DFT-r2SCAN run on Ga6Sc2Zr (P6/mmm) finished: formation energy = -0.59 eV/atom
DFT-r2SCAN run on AgLa8 (I4/mmm) finished: unscreened plasma energy of free electrons = 3.20 eV, least unscreened plasma energy over polarisations = 2.87 eV, lowest plasmon = 9.50 eV, plasmonic quality −ε1/ε2 at 633 nm = 0.87, sunlight absorbed by an opaque piece = 25 %, daylight through a 10 nm film = 20 %
r2SCAN with spin–orbit coupling run on CuNi4Rh3 (I4/mmm) finished: orbital moments (spins along c, Ni) = 0.063 μB, orbital moments (spins along a, Ni) = 0.053 μB, orbital moments (spins along a, Cu) = 0.005 μB
r2SCAN+U run on Fe7O2F14 (P-1) finished: Curie Weiss temperature = -385 K
PBEsol+DMFT run on MoNTa (P4/nmm) finished: largest lasting moment of a d shell in the paramagnet = 0.078 μB, largest instantaneous moment of a d shell = 1.710 μB, mass enhancement of the quasiparticles = 1.051
PBEsol on HSE06 bands with spin–orbit coupling run on cadmium(II) telluride, n-type conduction finished: highest phonon energy = 20 meV
r2SCAN+rVV10 run on palladium monoselenide (R-3m) finished: density = 7.96 g/cm³, energy above competing phases = 139 meV/atom, cohesive energy = 3.81 eV/atom, states at Fermi level = 0.54 per eV per atom; vs experiment: PdSe (P42/m): density = 7.8 g/cm³
DFT-r2SCAN run on C5Ca2Ni3Sr2 (C2/m) finished: field gradient Vzz (Sr) = -5.76 ×10²¹ V/m², field gradient's asymmetry (Sr) = 0.99, quadrupole coupling size (Sr) = 42.5 MHz, highest NQR line (Sr) = 6.49 MHz, field gradient Vzz (Ca) = -3.83 ×10²¹ V/m², field gradient's asymmetry (Ca) = 0.57
DFT-r2SCAN run on ilmenite-type lithium metaarsenate finished: electron mass (in the ab plane) = 0.49 m_e, electron mass (along c) = 0.80 m_e
r2SCAN+U run on B2MgMn2O6 (R-3) finished: hole mass (in the ab plane) = 3.1 m_e, hole mass (along c) = 22 m_e
DFT-HSE06 run on LaSi3Ta, (11-20) thin film, about 9 Å thick (on the ordered crystal's own axes), with Ge for the outermost Si finished: density of states within about 0.2 eV of the Fermi level = 0.499 states/eV per atom
DFT-PBEsol run on Ga3SSe (P2/m) finished: lowest optical phonon at the zone centre (negative if imaginary) = 58.77 cm⁻¹
DFT-r2SCAN run on diberyllium carbide (Fm-3m), at 600 K finished: lattice thermal conductivity = 45 W/(m K), isotopically pure lattice thermal conductivity = 45 W/(m K), lattice thermal conductivity in 100 nm grains = 36 W/(m K), lattice thermal diffusivity = 8.8 mm²/s, isochoric heat capacity = 5.09 MJ/(m³ K), heat capacity weighted anharmonic linewidth percent of frequency = 1.3
MS-B86bl run on La4GePTe2 (Cmmm) (remark: doubtful: it includes the strain energy of another functional's geometry) finished: formation energy = -1.43 eV/atom
DFT-r2SCAN run on Ta2HfVC3 (P1) finished: volume = 12.3 Å³/atom
r2SCAN+rVV10 run on NiPdTaTe3 (P21/m) finished: layer spacing in the crystal = 6.96 Å, shortest contact between layers = 3.90 Å
DFT-r2SCAN run on TiVAl2 (I4/mmm) finished: states at the Fermi level = 0.45 per eV per atom
r2SCAN with spin–orbit coupling run on AgBiZrS4 (Imma) (remark: The undoped crystal's own electrons and holes change the coefficient by 10 μV/K or more up to 10¹⁸ per cm³ at 900 K, and the second set's often at heavier doping and lower temperature too. Those values hang on the gap, and on giving electrons and holes the same relaxation time. r2SCAN usually makes a gap too narrow. HSE06 gives these bands a gap of 1.32 eV) finished: undoped Seebeck coefficient (600 K) = 34 μV/K, undoped Seebeck coefficient (900 K) = 20 μV/K
DFT-HSE06 run on AlAs2In4N3 (Cm), -1% uniaxial strain along [010] finished: volume = 18.3 Å³/atom
DFT-r2SCAN run on NbNi3Zn2 (P4/mmm) finished: computed band gap = 0.00 eV
DFT-r2SCAN run on Ga2LiPt2Th (P-3m1) finished: interband ε2 (3 eV) = 9.2, interband ε2 (5 eV) = 8.2
DFT-r2SCAN run on Ga3Ir4La2Zr (P-4m2) finished: nearest neighbours (Ir–Ga) = 2.49 Å, nearest neighbours (Zr–Ir) = 2.66 Å, nearest neighbours (La–Ga) = 3.24 Å
DFT-r2SCAN run on AlGd2Ni2 (Immm) finished: bulk modulus = 91 GPa
r2SCAN+rVV10 run on Na2Te6Ti2U (C2/m) finished: states at the Fermi level = 0.31 per eV per atom
DFT-r2SCAN run on half-Heusler zirconium nickel stannide finished: electronic permittivity = 19.3, ionic permittivity = 5.41, refractive index = 4.39, birefringence = 0.000, reflectance below the gap = 0.396, electronic polarisability = 11.7 Å³ per formula unit
DFT-r2SCAN run on Sc2Ga3N5 (Pmn21) finished: formation energy = -1.04 eV/atom
DFT-HSE06 run on Ge3N8Si2Sn (Pm) finished: volume = 12.3 Å³/atom
rev-vdW-DF2 run on AsBrTe (C2/m) finished: formation energy = -0.34 eV/atom
DFT-r2SCAN run on MgRu2Sc3 (P4/mmm) finished: resistivity at 300 K (a) = 13 μΩ cm, resistivity at 300 K (c) = 11 μΩ cm
DFT-r2SCAN run on BaH4N12P6 (Fmm2) finished: electron density of states mass = 0.83 m_e, effective density of conduction states at 300 K = 1.9e+19 per cm³, distance to the next conduction band = 0.15 eV, hole mass = 4.3 m_e, hole density of states mass = 4.8 m_e, effective density of valence states at 300 K = 2.7e+20 per cm³
HISS run on NiPSr (P-6m2), on the lattice of SrPtP (remark: doubtful) finished: largest spin moment on one atom = 0.176 μB
r2SCAN+U run on CrF6Zr (I4/mmm) finished: formation energy = -3.52 eV/atom